Computed values

- Zr4In2CP in P-3m1, no. 164: r²SCAN formation energy -0.88 eV/atom
- NbRh2Al3 in P4/mmm: PBEsol formation energy -0.82 eV/atom
- CdBAsO5 in P3121, no. 152: SCAN+rVV10 (remark: doubtful: it includes the strain energy of another functional's geometry) formation energy -1.81 eV/atom
- Cu2MgIn2S5 in C2221, no. 20: r2SCAN+rVV10 formation energy -0.83 eV/atom
- V2Fe2Co in Cmc21, no. 36: r²SCAN formation energy 0.06 eV/atom
- barium phosphide (Ba3P2) in I-42d, no. 122: r2SCAN+rVV10 formation energy -1.26 eV/atom [observed: Ba3P2 (phase not stated): formation enthalpy -118 kcal/mol (298 K)]
- TiTeSe2O8 in C2/c, no. 15: r2SCAN+rVV10 formation energy -1.52 eV/atom
- TaNbNi3 in P4mm, no. 99: vdW-DF-C09 (remark: doubtful: it includes the strain energy of another functional's geometry) formation energy -0.27 eV/atom
- Hf2Sn2S5Se3 in P3m1, no. 156: PET-OMat-S+D3(BJ) (machine-learned potential) formation energy -1.01 eV/atom
- Au2ZnGeSe4 in I-4, no. 82: HSE06 formation energy -0.29 eV/atom
- V2Ni8B in Immm, no. 71: r²SCAN formation energy -0.18 eV/atom
- TiNb3Se6 in P6322: r2SCAN+rVV10 formation energy -1.18 eV/atom
- RhPt5 in C2/m, no. 12: r²SCAN formation energy -0.01 eV/atom
- SrPd4Pt in Cmmm, no. 65: r²SCAN formation energy -0.44 eV/atom
- BaCaGa2 in P4/mmm, no. 123: r²SCAN formation energy -0.44 eV/atom
- Mo2Cr in P-3m1: r²SCAN formation energy 0.11 eV/atom
- trigonal V6C5: r²SCAN formation energy -0.66 eV/atom
- BaAuGe in P-6m2, no. 187: PBEsol formation energy -0.66 eV/atom
- PdPtH in P-6m2, no. 187: r2SCAN+rVV10 formation energy 0.10 eV/atom
- CsTl2WBr8 in P2/m, no. 10: r2SCAN+U+rVV10 formation energy -0.88 eV/atom
- Sc2CdO4 in R3m: PBEsol formation energy -2.79 eV/atom
- CeCu2In in Fm-3m, no. 225: PBEsol formation energy -0.22 eV/atom
- CaFeRuNi3 in P6/mmm, no. 191, periodic 1/1 multilayer: TPSS (remark: doubtful: it includes the strain energy of another functional's geometry) formation energy 0.12 eV/atom
- LaPtZn in P-62m: r²SCAN formation energy -0.96 eV/atom